Computed values

Compound, Space group, System, Method, Remark, Surface energy [J/m²]
SrCaAuSb(201) slab, "P4/nmm, tetragonal", -, r²SCAN, -, 0.57
Bi2Cu(SeO3)4(110) slab, "P2_1/c, monoclinic", -, r²SCAN, may be polar, 0.40
IrRhGe4(110) slab, "I4_1/amd, tetragonal", 6.2 Å film, r2SCAN+SOC, -, 1.06
Y2Cl3(20-1) slab, "C2/m, monoclinic", -, r²SCAN, -, 0.07
Pb2(SO4)F2, C2/c, "(20-1) surface, ending in O2F over Pb", r²SCAN, -, 0.32
Y4Hf5N10, C2/m, (10-2) surface, r²SCAN, -, 1.44
ErVO4(112) slab, "I4_1/a, tetragonal", -, r2SCAN+rVV10, -, 1.30
AgCuIn2Bi2(110) slab, "F222, orthorhombic", 4.8 Å film, r²SCAN, -, 0.33